Ni$_5$Ge (Cmmm) (in the Ni$_5$Si lattice) was studied in DFT (r2SCAN), where its net magnetic moment equals 0.32 μB/atom.
Within DFT (r2SCAN), FeSi-type cobalt monogermanide is found to have a net magnetic moment of 0.00 μB/atom.
Within r2SCAN+U, Ba2CeTaO6 (C2/m) is found to have a gap slope with pressure of -37.7 meV/GPa, a calculated gap slope with log volume of 5.03 eV, a calculated least direct gap slope with log volume of 4.97 eV, a log moment slope with log volume of 0.04 and a hydrostatic bulk modulus of 133 GPa.
Interstitial H in α-lanthanum(III) sulfide (at the chemical potential limit most favorable to the defect) was studied in r2SCAN+rVV10 with HSE06 band edges, where its formation energy with Fermi level in mid gap equals 0.70 eV.
Ta$_8$V (I4/mmm) was studied in MACE-MPA-0 (machine-learned potential), where its formation energy equals 0.02 eV/atom.
IrGe$_2$ (Pnnm) was studied in HSE12s, where its lowest optical phonon at the zone centre (negative if imaginary) equals 69.14 cm⁻¹.
Within DFT (r2SCAN), Ba$_3$Nb$_2$O$_7$ (I4/mmm) is found to have a mean on site force constant (Ba) of 99 N/m, a mean on site force constant (Nb) of 385 N/m and a mean on site force constant (O) of 148 N/m.
Y$_6$ZnAl$_5$ (Cmmm) was studied in DFT (r2SCAN), where its states at the Fermi level equals 0.35 per eV per atom.
CaIrZnAl (Cmc21) was studied in DFT (r2SCAN), where its colour CIELAB (L*) equals 79, its colour CIELAB (a*) equals -3, its colour CIELAB (b*) equals 3 and its colour CIELAB (C*) equals 4.
α-trisodium hexafluoroaluminate (T/K = 300) was studied in DFT (r2SCAN), where its lattice thermal conductivity equals 1.5 W/(m K), its isotopically pure lattice thermal conductivity equals 1.5 W/(m K), its lattice thermal conductivity in 100 nm grains equals 1.4 W/(m K), its lattice thermal diffusivity equals 0.51 mm²/s, its isochoric heat capacity equals 3.00 MJ/(m³ K) and its heat capacity weighted anharmonic linewidth percent of frequency equals 7.3.
Within hybrid DFT (HSE06), a substitutional Bi impurity at the Zr site in glassy Zr$_{33.33}$O$_{66.67}$ (arithmetic mean over sites) (remark: this method failed its lab check; a learned potential made the glass) is found to have a transition level above valence band (+1/-1) of 1.72 eV and a transition level below conduction band (+1/-1) of 3.49 eV.
Within DFT (r2SCAN), Cr$_2$Al (I4/mmm) (T/K = 300) is found to have a frequency below which heat is carried (50%) of 172 cm-1 and a frequency below which heat is carried (90%) of 246 cm-1.
TiV$_3$Sb$_2$(PO$_4$)$_6$ (P1) was studied in hybrid DFT (HSE06), where its calculated least direct gap equals 1.73 eV and its calculated band gap with spin-orbit coupling equals 1.69 eV.
ZrPd$_5$Sn (P4/mmm) was studied in DFT (r2SCAN), where its absorption of a small sphere in water (400 to 700 nm) equals 11 μm²/μm³ and its absorption of a small sphere in water (700 to 1350 nm) equals 2.5 μm²/μm³.
Within DFT (r2SCAN), ScZrFeSi$_2$ (C2/m) is found to have a volume of 16.3 Å³/atom.
RhGeSe$_4$ (C2/m) was studied in r2SCAN+rVV10, where its mean interband ε2 from 800 to 2500 nm equals 15.